Simulation summary

Sc4Cu3Ag (space group No. 47) / r2SCAN meta-GGA / heat of formation -0.26 eV atom⁻¹
Ag2CoAlF7 (space group No. 2) / r²SCAN+U / avg. Bader vol. (Ag) 19.2 Å3 / avg. Bader vol. (Co) 9.0 Å3 / avg. Bader vol. (Al) 3.0 Å3 / avg. Bader vol. (F) 12.7 Å3
FrRb4I5 (space group No. 166) / r²SCAN+rVV10 / mean net atomic charge of Fr from Bader analysis 0.81 e / mean net atomic charge of Rb from Bader analysis 0.82 e / mean net atomic charge of I from Bader analysis -0.82 e
SnO (tin monoxide) (space group No. 146), (11-20) slab / r²SCAN+rVV10 / surface energy per unit area 0.52 J/m2